DFT results

BaPt4Zn6 (space group P-6m2) was studied in r²SCAN, where its unscreened free-carrier plasma energy ħω_p equals 4.02 eV, its minimum unscreened plasma energy over polarizations equals 3.31 eV, its lowest plasmon energy equals 12.02 eV, its Q$_{LSP}$ (−ε′/ε″) at 633 nm equals 0.64, its solar absorptance of an opaque sample equals 30 % and its daylight transmittance of a 10 nm film equals 25 %. Within r2SCAN+rVV10, Sr2SnGeN (space group P21/m) is found to have an unscreened free-carrier plasma energy ħω_p of 2.23 eV, a minimum unscreened plasma energy over polarizations of 0.63 eV, a lowest plasmon energy of 0.78 eV, an extent of the optically clear region above the plasmon energy of 0.00 eV, a solar absorptance of an opaque sample of 64 % and a daylight transmittance of a 10 nm film of 38 %. Within r²SCAN, In$_3$AgPt$_{12}$ (space group P4/mmm) is found to have an unscreened free-carrier plasma energy ħω_p of 4.13 eV, a minimum unscreened plasma energy over polarizations of 3.56 eV, a lowest plasmon energy of 22.97 eV, a Q$_{LSP}$ (−ε′/ε″) at 633 nm of 0.30, a solar absorptance of an opaque sample of 33 % and a daylight transmittance of a 10 nm film of 18 %. Within r²SCAN, Al$_3$Pd$_{12}$Sb (space group P4/mmm) is found to have an unscreened free-carrier plasma energy ħω_p of 3.58 eV, a minimum unscreened plasma energy over polarizations of 3.13 eV, a Q$_{LSP}$ (−ε′/ε″) at 633 nm of 0.14, a solar absorptance of an opaque sample of 37 %, a daylight transmittance of a 10 nm film of 16 % and a width of the hyperbolic region of 0.00 eV. Within r²SCAN, Ga$_2$MgSrSi (space group Imm2) is found to have an unscreened free-carrier plasma energy ħω_p of 3.19 eV, a minimum unscreened plasma energy over polarizations of 2.67 eV, a lowest plasmon energy of 13.01 eV, a solar absorptance of an opaque sample of 46 %, a daylight transmittance of a 10 nm film of 19 % and a width of the hyperbolic region of 0.00 eV. Sn$_3$AlIn$_2$Ni$_6$ (space group Pmm2) was studied in r²SCAN, where its unscreened free-carrier plasma energy ħω_p equals 4.63 eV, its minimum unscreened plasma energy over polarizations equals 3.23 eV, its lowest plasmon energy equals 13.78 eV, its Q$_{LSP}$ (−ε′/ε″) at 633 nm equals 0.59, its solar absorptance of an opaque sample equals 39 % and its daylight transmittance of a 10 nm film equals 40 %. Within r²SCAN, AuMg$_4$Y (space group P$\bar{6}$2m) is found to have an unscreened free-carrier plasma energy ħω_p of 3.55 eV, a minimum unscreened plasma energy over polarizations of 2.90 eV, a lowest plasmon energy of 10.61 eV, a Q$_{LSP}$ (−ε′/ε″) at 633 nm of 0.54, a solar absorptance of an opaque sample of 31 % and a daylight transmittance of a 10 nm film of 27 %. Within r²SCAN, AlY$_2$S (space group Cmcm) is found to have an unscreened free-carrier plasma energy ħω_p of 3.14 eV, a minimum unscreened plasma energy over polarizations of 2.48 eV, a lowest plasmon energy of 13.13 eV, a Q$_{LSP}$ (−ε′/ε″) at 633 nm of 0.24, a solar absorptance of an opaque sample of 47 % and a daylight transmittance of a 10 nm film of 44 %. Ga$_3$Ir$_4$ScLa$_2$ (space group P$\bar{4}$m2) was studied in r²SCAN, where its unscreened free-carrier plasma energy ħω_p equals 3.17 eV, its minimum unscreened plasma energy over polarizations equals 2.97 eV, its lowest plasmon energy equals 13.94 eV, its solar absorptance of an opaque sample equals 47 %, its daylight transmittance of a 10 nm film equals 24 % and its width of the hyperbolic region equals 0.00 eV. Pt2AgAu9 (space group P4/mmm) was studied in r²SCAN, where its unscreened free-carrier plasma energy ħω_p equals 6.50 eV, its minimum unscreened plasma energy over polarizations equals 6.43 eV, its lowest plasmon energy equals 23.45 eV, its Q$_{LSP}$ (−ε′/ε″) at 633 nm equals 0.56, its solar absorptance of an opaque sample equals 30 % and its daylight transmittance of a 10 nm film equals 30 %. ZrRuB4 (space group Pbam) was studied in r²SCAN, where its unscreened free-carrier plasma energy ħω_p equals 3.72 eV, its minimum unscreened plasma energy over polarizations equals 3.31 eV, its lowest plasmon energy equals 22.89 eV, its solar absorptance of an opaque sample equals 44 %, its daylight transmittance of a 10 nm film equals 22 % and its width of the hyperbolic region equals 0.00 eV. Within r²SCAN, CuCo$_2$Zr (space group P4/mmm) is found to have an unscreened free-carrier plasma energy ħω_p of 3.61 eV, a minimum unscreened plasma energy over polarizations of 3.23 eV, a lowest plasmon energy of 15.46 eV, a solar absorptance of an opaque sample of 41 %, a daylight transmittance of a 10 nm film of 11 % and a width of the hyperbolic region of 0.00 eV. Ag8BiSe6 (space group R-3) was studied in r²SCAN, where its unscreened free-carrier plasma energy ħω_p equals 1.41 eV, its minimum unscreened plasma energy over polarizations equals 1.10 eV, its lowest plasmon energy equals 12.63 eV, its solar absorptance of an opaque sample equals 67 %, its daylight transmittance of a 10 nm film equals 37 % and its width of the hyperbolic region equals 0.00 eV. Within r²SCAN, Zn$_2$Au$_4$LaCa (space group P4/mmm) is found to have an unscreened free-carrier plasma energy ħω_p of 5.43 eV, a lowest plasmon energy of 11.77 eV, a Q$_{LSP}$ (−ε′/ε″) at 633 nm of 1.4, a solar absorptance of an opaque sample of 26 %, a daylight transmittance of a 10 nm film of 37 % and a width of the hyperbolic region of 0.00 eV. Au$_2$Mg$_2$Sr (space group I4/mmm) was studied in r²SCAN, where its unscreened free-carrier plasma energy ħω_p equals 5.56 eV, its minimum unscreened plasma energy over polarizations equals 5.38 eV, its lowest plasmon energy equals 8.27 eV, its Q$_{LSP}$ (−ε′/ε″) at 633 nm equals 0.87, its solar absorptance of an opaque sample equals 25 % and its daylight transmittance of a 10 nm film equals 33 %. Within r²SCAN, MnMoTa$_2$ (space group Pmma) is found to have an unscreened free-carrier plasma energy ħω_p of 5.82 eV, a minimum unscreened plasma energy over polarizations of 4.98 eV, a lowest plasmon energy of 22.87 eV, a solar absorptance of an opaque sample of 39 %, a daylight transmittance of a 10 nm film of 14 % and a width of the hyperbolic region of 0.00 eV.